Calculated properties

At the HSE06 level, PuAg2BaCl8 in P-1, triclinic shows a theoretical bandgap of 1.28 eV.

At the r2SCAN+rVV10 level, Sn2SrTe3 in Immm, orthorhombic shows an E_above_hull of 41 meV atom⁻¹, an atomization energy per atom of 3.56 eV per atom, a ρ of 5.80 g/cm³ and a ΔEf with SOC of -0.816 eV per atom.

According to r²SCAN, Ge3Si in P-4m2, tetragonal (at 600 K) has a median phonon mean free path for heat conduction of 190 nm, a median group speed of heat-conducting phonon modes of 2.9 km/s and a median heat-carrier lifetime of 55 ps.

At the r²SCAN level, Rh3TaTi4 in P4/mmm, tetragonal shows an ε2 at 0.5 eV excluding the intraband (Drude) term of 76, an ε2 at 0.75 eV excluding the intraband (Drude) term of 59, an ε2 at 1 eV excluding the intraband (Drude) term of 43, an ε2 at 1.25 eV excluding the intraband (Drude) term of 35, an ε2 at 1.5 eV excluding the intraband (Drude) term of 23 and an ε2 at 2 eV excluding the intraband (Drude) term of 17.

At the PET-OMAD-S (machine-learned potential) level, Fe3C-type Pt3Si shows a volume of 14.6 Å³ per atom.

According to rSCAN, Sn substituting for Ge in CdZnGeO4 in I212121 (1 in 4) (remark: doubtful: it includes the strain energy of another functional's geometry) has a substitutional energy of 1.17 eV.

At the HSE06 level, the (100) surface of ZnHfMg in P4/nmm, tetragonal (6.4 Å film) shows a density of states N(E) averaged over approximately EF ± 0.2 eV of 0.539 states/eV per atom.

According to r²SCAN, BaBe2Si2O7 in Pnma (at 600 K) has a frequency at 50% cumulative lattice thermal conductivity of 128 cm^-1 and a frequency at 90% cumulative lattice thermal conductivity of 548 cm^-1.

At the r2SCAN+rVV10 level, a Cmc21 MoP2 (010)/Cmcm BaCu4S3 (010) junction shows a d_min (film–substrate) of 3.19 angstrom and a dipole potential step across the interface of 2.12 eV.

According to r2SCAN+U, V4O5F7 in P1 has an average atomic basin volume of vanadium from Bader analysis of 6.9 Å³, an average atomic basin volume of oxygen from Bader analysis of 14.6 Å³ and an average atomic basin volume of fluorine from Bader analysis of 13.7 Å³.

According to r²SCAN, Ni6Gd3Si2 in Im-3m, cubic has a partial DOS of Gd 5d states at EF per eV and Gd atom of 0.24, a partial DOS of Gd 4f states at EF per eV and Gd atom of 0.017, a partial DOS of Ni 3d states at EF per eV and Ni atom of 0.29 and a partial DOS of Si 3p states at EF per eV and Si atom of 0.29.

At the r2SCAN+U+rVV10 level, MnTl2NaCl6 in I4/m, tetragonal shows a m*_DOS (electrons) of 3.2 m_e, an electron effective density of states (Nc) at 300 K of 1.4e+20 cm⁻³, an energy offset of the next same-spin conduction band of 3.46 eV, an energy separation to the opposite-spin conduction band minimum of 2.45 eV, a mh of 2.6 m_e and a mh* (DOS) of 2.3 m_e.